Task: estimate the r2SCAN result for TiCoGa2 [Cmcm].
Answer: total spin moment per formula unit 0.00 μB

Q: What does HSE06 give for BaC₂O₅ [No. 7]?
A: The total magnetic moment is 0.00 μB per formula unit.

Q: What does r²SCAN+rVV10 give for CuBS2 [Pna21]?
A: The net magnetic moment is 0.00 μB/formula unit.

Task: estimate the r2SCAN result for VPd₁₂Ag₃ [No. 123].
Answer: total magnetic moment 0.00 μB per formula unit

Q: What does HSE06 give for Hf₁₅SiO₃₂ [No. 1]?
A: The magnetic moment is 0.00 μB/formula unit.

Q: What does LDA give for LiAg₃Ru₂O₆ [No. 12] (remark: doubtful: the run may have ended in a false, metastable or unconverged electronic or spin state; other calculations of this phase find no net moment)?
A: The magnetic moment is 1.00 μB/formula unit.

Q: What does r2SCAN give for Y₃Ni₂Rh₂Pb₁₃ [No. 208]?
A: The total magnetic moment per formula unit is 0.00 μB.

Q: What does HSE06 give for CuO₂ [No. 61]?
A: The total magnetic moment is 0.00 μB/formula unit.

Task: estimate the r²SCAN+rVV10 result for SrAg₂AuBr₈ [No. 10].
Answer: total magnetic moment 1.00 μB per formula unit

Task: estimate the r2SCAN result for BiCuSe₂ [No. 166].
Answer: magnetic moment per formula unit 0.00 μB

Q: What does r2SCAN give for KY(CO₃)₂ [No. 15]?
A: The net magnetic moment is 0.00 μB/formula unit.

Q: What does r2SCAN give for Hf₂Ga₃Bi [No. 63]?
A: The magnetic moment is 0.00 μB per formula unit.

Q: What does PBEsol give for hexagonal Fe₃Ge?
A: The magnetic moment is 6.20 μB/formula unit.

Task: estimate the HSE06 result for Ca₂Nd₂Mn₂O₉ [No. 150] (remark: 4f moments left out; the magnetic order is undecided).
Answer: net magnetic moment 2.00 μB/formula unit

Task: estimate the r²SCAN+rVV10 result for Zr₄GaC₂ [No. 63].
Answer: net moment 0.00 μB/formula unit

Q: What does N12 give for Mn₂CrCo₆Ge₃ [No. 12] (remark: another spin order may be lower)?
A: The net moment per formula unit is 13.99 μB.